Simulation summary

## rhombohedral Mg₃Hg₂SeTe₄ in R3m, -2% biaxial strain in the (0001) plane
HSE results
strain perpendicular to the (0001) plane: 1.600 %

## Ga4AlP2As3 in R3m, +1.5% biaxial strain in the (0001) plane
HSE results
strain perpendicular to the (0001) plane: -0.645 %